Computed values

K2PtBr6 in P4/mnc, +1.5% biaxial strain in the (001) plane
functional: HSE06@PBE
calculated direct band gap: 2.339 eV

SnZn2SiAs4 in I-42m
functional: r²SCAN
calculated direct band gap: 0.400 eV

PtF4 in I41md
functional: DD-RSH-CAM
calculated direct band gap: 5.423 eV

CBrN in P4/nmm
functional: DSH
calculated direct band gap: 9.132 eV

HZnOF in Pnma
functional: DD-RSH-CAM
calculated direct band gap: 7.722 eV

PtZrHfSe6 in Cm
functional: HSE06
calculated direct band gap: 1.298 eV

GaIn3TeSe3 in Pm, sheet, 1-layer
functional: MVS
calculated direct band gap: 2.765 eV

C23H25NO4 in P-1, at 2 GPa
functional: HSE06+D3(BJ)
remark: doubtful: the cell isn't fully relaxed
calculated direct band gap: 2.616 eV